| compound | symmetry | method | remark | result |
|---|---|---|---|---|
| As1 Au3 S3 | No. 161 | PBEsol | - | unit cell volume (hexagonal axes) 865.6 Å³; number of formula units Z 6 |
| Mg1 Se4 Te2 Zn5 | No. 8 | MACE-MPA-0+D3(BJ) (machine-learned potential) | - | unit cell volume 604.9 Å³; number of atoms in the cell 24; volume per atom 25.20 Å³ |
| Zn2SnO4 | Cmmm | SevenNet-0 (machine-learned potential) | - | unit cell volume 171.4 Å³; number of atoms in the cell 14 |
| intermetallic V$_2$Mo$_{13}$ | No. 2 | PBEsol | - | unit cell volume (Z = 1) 224.9 Å³; volume per atom 14.99 Å³ |
| bismuth gallium tantalum oxide (Bi$_2$GaTaO$_7$) | No. 74 | r2SCAN | - | unit cell volume 566.3 Å³; number of atoms in the cell 44 |
| lithium praseodymium carbide (Li$_7$Pr$_2$C) | No. 10 | r2SCAN | - | unit cell volume 460.0 Å³; number of atoms in the cell 20 |
| B1 Ge1 Ta2 | No. 194 | PET-OMat-S (machine-learned potential) | - | unit cell volume (Z = 2) 119.0 Å³ |
| rubidium lanthanum titanium oxide (RbLaTiO$_4$) | No. 129 | r2SCAN | - | unit cell volume 207.6 Å³; number of atoms in the cell 14; volume per atom 14.83 Å³ |
| thallium(I) pertechnetate (TlTcO$_4$) | No. 62 | r2SCAN+rVV10 | - | unit cell volume (24 atoms) 397.7 Å³ |
| Tl3TaS4 | I-43m | PBE0 | - | unit cell volume 474.1 Å³; number of formula units Z 2; volume per atom 29.63 Å³ |
| intermetallic Ti$_4$Pt | No. 166 | PET-MAD-S 1.6 (machine-learned potential) | - | unit cell volume (hexagonal axes, 15 atoms) 243.7 Å³ |
| silver tantalate (AgTaO$_3$) | No. 148 | r2SCAN | - | unit cell volume (hexagonal axes, Z = 6) 407.9 Å³; volume per atom 13.60 Å³ |
| V$_2$CAs MAX phase | - | r2SCAN | - | unit cell volume (8 atoms) 94.16 Å³ |
| intermetallic LiCa$_3$Ga$_3$ | No. 12 | r2SCAN | - | unit cell volume (28 atoms) 694.7 Å³ |
| 1T-lithium vanadium disulfide | - | r2SCAN | - | unit cell volume 63.08 Å³; number of formula units Z 1; volume per atom 15.77 Å³ |
| Co3 Mn1 Ni3 Pt3 W2 | No. 2 | HSE06 | doubtful | unit cell volume (Z = 1) 160.6 Å³ |